First-principles data

[DFT-r2SCAN] Ba2NbO4(001) [No. 139]: workfunction = 2.24 eV
[r²SCAN+rVV10] C6H6AgClO4 [No. 63]: effective mass of electrons = 0.90 mₑ
[r²SCAN with HSE06 band edges] KLi4NbO5 [No. 2], Ba-on-K substitution (Ba(K)): (0/+) defect level above the top of the valence band = 4.70 eV, (0/+) defect level below the bottom of the conduction band = 0.89 eV
[DFT-r2SCAN] sodalite-type Cd4Al6O12S: effective e33 along the optimum direction = 0.21 C m⁻², largest longitudinal piezoelectric charge coefficient = 2.6 pC/N, maximum piezoelectric strain constant in shear = 4.5 pC/N, magnitude of dh = 0.0 pC/N, largest longitudinal open-circuit electric field per unit uniaxial stress = 43.0 mV m/N, max. coupling kt² = 0.5 %
[r²SCAN with spin–orbit coupling] Sn2(PO4)Cl [Ama2], holes: thermopower S with 1e+18 carriers/cm³ at 900 K = 686 μV K⁻¹, thermopower S with 1e+19 carriers/cm³ at 900 K = 489 μV K⁻¹, thermopower S with 1e+20 carriers/cm³ at 900 K = 297 μV K⁻¹, thermopower S with 1e+21 carriers/cm³ at 900 K = 130 μV K⁻¹
[HISS] Sc4FeCo3(100) [No. 139], 10.8 Å thick layer: density of states N(E) averaged over approximately EF ± 0.2 eV = 0.313 states/eV per atom, near-EF spin polarization = -2.83 %, maximum spin magnetic moment on a single atom = 2.933 μ_B
[DFT-r2SCAN] Ti8C2N3 [No. 12]: 46 component of the elastic stiffness tensor in Voigt notation = -13.9 GPa
[DFT-r2SCAN] Y2PaMoO8 [Cmmm]: average Bader volume of Y = 12.4 Å3, average Bader volume of Pa = 16.1 Å3, average Bader volume of Mo = 9.9 Å3, average Bader volume of O = 14.7 Å3
[r²SCAN+U] Co2O3 (cobalt(III) oxide) [No. 167]: ρ_calc = 6.49 g/cm3, energy relative to competing phases = 44 meV atom⁻¹ [experimental value: Co2O3 (hexagonal): density = 5.18 g/cm³]
[DFT-r2SCAN] Au14ZnIn [P4/mmm]: partial DOS of Au 5d states at EF per eV and Au atom = 0.10, partial DOS of Zn 3d states at EF per eV and Zn atom = 0.004, partial DOS of In 5s states at EF per eV and In atom = 0.11, partial DOS of In 5p states at EF per eV and In atom = 0.48
[DFT-r2SCAN] Mg6RhAg5 [No. 71]: R(450 nm) = 72 %, R(550 nm) = 62 %, R(633 nm) = 70 %, R(650 nm) = 72 %
[DFT-r2SCAN] YMg4Ni [Pmma]: electric field gradient (EFG) Vzz at yttrium nuclei = 4.50 ×10²¹ V/m², Y-site field-gradient asymmetry parameter = 0.15, electric field gradient (EFG) Vzz at nickel nuclei = 2.75 ×10²¹ V/m², Ni-site field-gradient asymmetry parameter = 0.81, absolute value of eQV_zz/h at the nickel nucleus = 10.8 MHz, highest Ni NQR frequency = 5.94 MHz
[rVV10] MnGeCl4 [C2/m]: lowest zone-center optical phonon frequency (negative if imaginary) = 63.57 cm⁻¹
[r²SCAN+rVV10] K3LiPa3Se8 [No. 166]: ⟨q_Bader⟩(K) = 0.81 e, ⟨q_Bader⟩(Li) = 0.91 e, ⟨q_Bader⟩(Pa) = 2.10 e, ⟨q_Bader⟩(Se) = -1.21 e
[DFT-r2SCAN] α-strontium metatantalate: electronic dielectric constant = 4.47, lattice contribution to the permittivity ε_latt = 42.1, optical index n = 2.12, birefringence magnitude = 0.191, below-gap reflectance = 0.128, optical polarizability = 15.2 Å³ per formula unit
[r²SCAN+rVV10] Bi2FeMoO7(110) [No. 9] (remark: may be polar): surface energy γ = 0.80 J/m^2
[r²SCAN+rVV10 with HSE06 band edges] anorpiment (arsenic trisulfide), P-on-S substitution (P(S)), 2i site at (0.31, 0.78, 0.62): (0/+) defect level above the top of the valence band = 0.87 eV, (0/+) defect level below the bottom of the conduction band = 1.77 eV, (-/0) defect level above the top of the valence band = 1.18 eV, (-/0) defect level below the bottom of the conduction band = 1.46 eV
[DFT-HSE06] ordered Hg0.75Cd0.25S(110) [No. 121], outermost layer HgCdS2, subsurface Hg2S2, from the bulk band edges: surface electron affinity (EA) = 5.37 eV
[DFT-HSE06] Ba2Ti3O8 [No. 12]: electronic dielectric constant = 4.13, optical index n = 2.03, birefringence magnitude = 0.189, below-gap reflectance = 0.116, optical polarizability = 22.9 Å³ per formula unit
[r²SCAN+rVV10] SnSeS [No. 12], at 300 kelvin: cubic anharmonicity of the forces at classical thermal amplitudes as a percentage of the harmonic term = 16, percentage share of four-phonon interactions in the scattering of heat-conducting phonons = 5, percent of lattice heat conduction due to interband phonon tunneling = 1
[vdW-DF-cx] Nb2Mo [No. 139]: density of states N(E) averaged over approximately EF ± 0.2 eV = 0.888 states/eV per atom, Fermi velocity averaged over the Fermi surface = 5.427 10⁵ m/s
[r²SCAN with HSE06 band edges] MoSi2 contact to CdTe(110) (remark: this method failed a lab check: a barrier's change between two contacts on one III–V crystal; this method failed a lab check: a barrier's change between two nitrides or other such compounds on Si or Ge): φBn = 0.31 eV, φBp = 0.93 eV
[DFT-r2SCAN] Ca2Ni5Zn5 [No. 47]: volume-normalized absorption cross section of a small nanosphere in water (400–700 nm) = 22 μm²/μm³, volume-normalized absorption cross section of a small nanosphere in water (700–1350 nm) = 4.5 μm²/μm³
[r²SCAN+rVV10] SrSnS2 [No. 31]: G-modulus = 26.9 GPa, Young's modulus E = 68.0 GPa, Poisson's ratio = 0.27, ρ_calc = 4.29 g/cm3, K = 47.9 GPa, universal anisotropy factor AU = 1.5
[DFT-r2SCAN] Y2RhAuAl4 [No. 38]: 11 component of the elastic stiffness tensor in Voigt notation = 152 GPa, 12 component of the elastic stiffness tensor in Voigt notation = 94.8 GPa, 13 component of the elastic stiffness tensor in Voigt notation = 41.4 GPa, 22 component of the elastic stiffness tensor in Voigt notation = 188 GPa, 23 component of the elastic stiffness tensor in Voigt notation = 72.6 GPa, 33 component of the elastic stiffness tensor in Voigt notation = 148 GPa
[r²SCAN+rVV10] C11H9BrCl2O2 [No. 2]: shortest C–H distance = 1.08 Å, shortest C–O distance = 1.22 Å, dNN(C–C) = 1.35 Å, shortest C–Cl distance = 1.73 Å, shortest C–Br distance = 2.00 Å
[PET-OMAD-S (machine-learned potential)] Al3NPAs [P3m1], +1% uniaxial strain along [1-100]: E_strained − E_unstrained = 0.376 meV atom⁻¹, σ (uniaxial, tension positive) = 0.721 GPa
[r²SCAN+U] Y2FeSbO7 [No. 74]: total magnetic moment per atom = 0.00 μ_B/atom
[DFT-r2SCAN] GdCu3O3 [No. 81]: ΔEf = -1.59 eV per atom
[DFT-PBEsol] AgZnPO4 (silver zinc phosphate) [No. 82]: lowest zone-center optical phonon frequency (negative if imaginary) = 70.15 cm⁻¹, orientationally averaged electronic relative permittivity εr,∞ = 3.155, n_avg (long-wavelength limit, mean over directions) = 1.776, refractive index difference ne − no = -0.011
[r²SCAN+U] Na3Ni2HfO6 [No. 12]: total magnetic moment per atom = 0.00 μ_B/atom
[DFT-r2SCAN] Sr2PtGe3 [No. 25]: volume = 24.8 A^3/atom